Calculated properties

Compound & Space group & System & Method & Remark & Result \\
\hline
CdSeTeZn & P3m1 & - & GGA-PBEsol & - & unit cell dimension a 4.264 angstrom; c-axis lattice parameter 7.130 angstrom; ρ 5.684 g cm⁻³; mean NN distance 2.587 angstrom \\
Ca$_2$Na$_2$O$_3$ & I4$_1$md & - & GGA-PBE & - & ρ 2.42 g cm⁻³; ΔE vs. competing phases 107 meV atom⁻¹; atomisation energy per atom 4.28 eV atom⁻¹ \\
CN$_2$Nb$_2$W & P3m1 & - & r²SCAN & - & volume 11 A^3/atom \\
SSeV & - & ultrathin sheet & revPBE & doubtful & vacuum work function 5.3 eV \\